{"formula": "USe2Br2", "sg": "P-1", "xc": "r2SCAN+rVV10", "formation energy relative to the convex hull [meV per atom]": 0.0, "energy of cohesion [eV per atom]": 4.19, "density [g/cc]": 5.93, "formation energy E_f calculated with spin–orbit coupling (SOC) [eV per atom]": -1.307}
{"formula": "KAl5S8", "sg": "C2/m", "xc": "r2SCAN", "theoretical direct band gap [eV]": 3.00}
{"formula": "Ba6Sn2F", "sg": "P21/c", "xc": "r2SCAN", "formation energy relative to the convex hull [meV per atom]": 94, "energy of cohesion [eV per atom]": 3.30, "density [g/cc]": 4.58, "formation energy E_f calculated with spin–orbit coupling (SOC) [eV per atom]": -1.118}
{"formula": "ZrTe", "sg": "P4/nmm", "case": "two-dimensional crystal, 3 ML", "xc": "rVV10", "energy of cleavage [J m⁻²]": 0.63}